First-principles data

GGA-PBE gives HfZrGe2O8 [P2, no. 3] a volume of the conventional unit cell of 151.1 Å³, a number of formula units Z of 1 and a volume per atom of 12.59 Å³.

HSE06+D3 gives magnesium bromide chloride (MgBrCl) [P2/m, no. 10] a unit-cell volume (6 atoms) of 141.7 Å³.

r2SCAN+rVV10 predicts that La6RuBi3Se2 [C2/m, no. 12] has a conventional cell volume of 766.3 Å³ and a number of atoms in the cell of 24.

r²SCAN predicts that La3RuIn [P63/mmc, no. 194] has a unit-cell volume of 301.2 Å³ and a number of atoms in the cell of 10.

r2SCAN+rVV10 gives C8H5CuN2O2 [P21/c, no. 14] a cell volume V of 670.3 Å³ and a number of atoms in the cell of 72.

PBE+D3(BJ) gives GeSiS4 [P-4m2] a volume of the unit cell of 127.6 Å³ and a number of formula units Z of 1.

r²SCAN gives Ni2ZnAl [P4/mmm, no. 123] a volume of the conventional unit cell of 46.64 Å³, a number of formula units Z of 1 and a volume per atom of 11.66 Å³.

GGA-PBE predicts that Ba3ZnP2Te [P4/mmm, no. 123] has a unit cell volume (7 atoms) of 256.6 Å³.

HSE predicts that La2H2Te2SeS [Pm, no. 6] has a cell volume (Z = 1) of 217.7 Å³.

HSE gives CaYC4 [Cmmm, no. 65] a unit cell volume of 174.2 Å³ and a number of atoms in the cell of 12.

GAM predicts that In6P3AsSb2 [P3m1, no. 156] has a unit cell volume of 371.3 Å³, a number of formula units Z of 1 and a volume per atom of 30.94 Å³.

DFT-LDA gives KMgSb [P4/nmm, no. 129] a unit-cell volume (6 atoms) of 177.8 Å³ and a volume per atom of 29.64 Å³.